Simulation summary

compound  symmetry  method  formation energy [eV per atom]
MgZn2C3N6  No. 12  PET-MAD-S 1.6 (machine-learned potential)  -0.38
Ti4C3N  No. 221  r²SCAN  -1.26
La6Rh3C  P21/c  r²SCAN  -0.52
Na2LaSmS4 (sodium lanthanum samarium sulfide)  No. 10  r²SCAN  -2.12